First-principles data

PBE run on TaNbC2 (R-3m) finished: cell volume V (hexagonal axes) = 135.0 Å³, number of formula units Z = 3
r2SCAN run on Hf3CS3 (I4_132) finished: cell volume V = 969.9 Å³, number of formula units Z = 8
r2SCAN run on Ti2TeSe (P-6m2) finished: cell volume V = 76.80 Å³, number of formula units Z = 1
r2SCAN run on Sr7LaTi2V6O24 (Amm2) finished: cell volume V (Z = 2) = 924.0 Å³, volume per atom = 11.55 Å³
r2SCAN run on UAuCu4 (F-43m) (remark: not the ground state; doubtful) finished: cell volume V = 359.6 Å³, number of atoms in the cell = 24
r2SCANh run on TlGa15Ge8S8 (C2) finished: cell volume V (64 atoms) = 1432 Å³, volume per atom = 22.37 Å³
r2SCAN+U run on Sr16MnV7O32 (Pmmm) finished: cell volume V (Z = 1) = 742.0 Å³
HISS run on Ir2Ag5 (C2/m) finished: cell volume V = 234.4 Å³, number of atoms in the cell = 14, volume per atom = 16.74 Å³
r2SCAN run on MgY2F8 (C2/m) finished: cell volume V = 283.9 Å³, number of formula units Z = 2
SevenNet-0 (machine-learned potential) run on TiNiAl4 (P-1) finished: cell volume V = 363.8 Å³, number of formula units Z = 4
r2SCAN+D3(BJ) run on Sc6Se2Te7 (C2/m) finished: cell volume V = 866.5 Å³, number of atoms in the cell = 30
PBEsol run on Ag2SnSb (Fm-3m) finished: cell volume V (Z = 4) = 345.2 Å³, volume per atom = 21.57 Å³
PBEsol run on Ga2InN3 (P-3m1) finished: cell volume V = 62.74 Å³, number of atoms in the cell = 6
EAM (force field) run on PdCu3Ag5 (Imm2) finished: cell volume V (18 atoms) = 275.9 Å³, volume per atom = 15.33 Å³
r2SCAN+rVV10 run on HfMo4Se10 (P-3m1) finished: cell volume V = 318.7 Å³, number of formula units Z = 1
r2SCAN run on rock-salt ScN (Fm-3m) finished: cell volume V = 91.61 Å³, number of atoms in the cell = 8, volume per atom = 11.45 Å³